Hf2IrN2 [I4/mmm] by PBEsol → unit cell volume (Z = 2) 121.4 Å³
cobalt platinum palladium silicide Co2Pt3PdSi3 [Amm2] by PBEsol → unit-cell volume 241.5 Å³, number of atoms in the cell 18
LaZrCo2Ge2 [P-3m1] by r2SCAN → unit-cell volume (6 atoms) 110.2 Å³
cubic perovskite AgMgF3 by r2SCAN → cell volume 59.80 Å³, number of formula units Z 1, volume per atom 11.96 Å³
AuNbS2 [P-6m2] by PBE → cell volume 75.84 Å³, number of atoms in the cell 4
copper tungsten oxide CuWO3 [C2/m] by r2SCAN → unit cell volume (40 atoms) 517.2 Å³, volume per atom 12.93 Å³
Pb3GeSn2 [P3m1] by HSE03 → volume of the unit cell 219.0 Å³, number of formula units Z 1, volume per atom 36.50 Å³
MoV2B6 [P6/mmm] by r2SCAN → unit-cell volume 72.89 Å³, number of atoms in the cell 9